According to DFT (PBEsol), hexagonal barium disilicide in P6/mmm has a unit cell volume of 73.06 Å³ and a number of atoms in the cell of 3.
According to DFT (PBEsol), tetragonal Y2CrPt3Si4 in P-4m2 has a unit cell volume of 166.7 Å³ and a number of atoms in the cell of 10.